Simulation summary

## Zn₄TeS₃ [No. 215]
Stillinger-Weber (force field) results
unit-cell volume: 177.0 Å³
number of formula units Z: 1

## CuSbF₅ [No. 4]
r2SCAN results
conventional cell volume (14 atoms): 220.4 Å³

## SnHg₂GeP₄ [No. 82]
r2SCAN results
cell volume V (16 atoms): 382.4 Å³
volume per atom: 23.90 Å³

## CdLu [No. 166]
r2SCAN results
conventional cell volume (hexagonal axes, 6 atoms): 145.8 Å³

## BeAl2O4 [P-3m1]
r2SCAN results
volume of the conventional unit cell: 114.4 Å³
number of atoms in the cell: 14

## CuSr₂H₆ [No. 164]
r2SCAN results
unit cell volume (9 atoms): 99.94 Å³

## MgSe (magnesium selenide) [No. 136]
r2SCAN+rVV10 results
unit-cell volume: 217.0 Å³
number of atoms in the cell: 8
volume per atom: 27.12 Å³

## Cd₂SeTe [No. 156]
Stillinger-Weber (force field) results
volume of the conventional unit cell: 122.9 Å³
number of formula units Z: 1
volume per atom: 30.73 Å³

## Ga₂Au₂ZrMg₂ [No. 12]
r2SCAN results
conventional cell volume: 261.9 Å³
number of formula units Z: 2

## Sc2WB6 [P63/mmc]
PBE results
volume of the unit cell (18 atoms): 167.4 Å³

## Sn₃SiO₈ [No. 148]
PBEsol results
unit cell volume (hexagonal axes): 364.4 Å³
number of atoms in the cell: 36

## RuHf₂ [No. 164]
HSE06 results
cell volume (6 atoms): 110.1 Å³
volume per atom: 18.36 Å³

## Sn₂Pd₄ZrTm [No. 166]
PBE results
unit-cell volume (hexagonal axes): 450.0 Å³
number of atoms in the cell: 24

## Ag₅Mg₃ [No. 21]
EAM (force field) results
remark: doubtful: it relaxed to a cell whose proportions differ from the given one's by over 8%
cell volume V (Z = 2): 300.6 Å³

## Hg₃Pb₃S₂Te₄ [No. 156]
PBEsol results
unit-cell volume (12 atoms): 431.2 Å³
volume per atom: 35.93 Å³

## ZrSiS (zirconium silicon sulfide) [No. 129]
PBE results
cell volume: 102.8 Å³
number of formula units Z: 2

## Au₂NaRb [No. 140]
r2SCAN+rVV10 results
unit cell volume (16 atoms): 445.1 Å³
volume per atom: 27.82 Å³

## Ga₂FeF₉ [No. 164]
r2SCAN+rVV10 results
volume of the unit cell (Z = 1): 162.6 Å³
volume per atom: 13.55 Å³

## PdK₂Se₁₀ [No. 55]
revTPSS results
cell volume: 1565 Å³
number of atoms in the cell: 52
volume per atom: 30.09 Å³

## RuSi₂ [No. 139]
PBEsol results
volume of the unit cell: 77.71 Å³
number of formula units Z: 2

## SnRuSi₂As₅ [No. 2]
r2SCAN+rVV10 results
volume of the unit cell (54 atoms): 1162 Å³

## NbPb₂K₃S₆ [No. 12]
r2SCAN+rVV10 results
volume of the conventional unit cell: 612.7 Å³
number of formula units Z: 2

## LiSb₃O₄I₂ [No. 38]
r2SCAN results
cell volume (20 atoms): 390.2 Å³

## AlGa₆Zn₈ [No. 148]
r2SCAN results
conventional cell volume (hexagonal axes, 45 atoms): 756.9 Å³